crystal & space group & method & Y 4d partial density of states at the Fermi level per eV per Y atom & Ta 5d partial density of states at the Fermi level per eV per Ta atom & Ru 4d partial density of states at the Fermi level per eV per Ru atom \\
\hline
YTa2Ru3 & P4/mmm & r2SCAN & 0.42 & 0.24 & 0.19 \\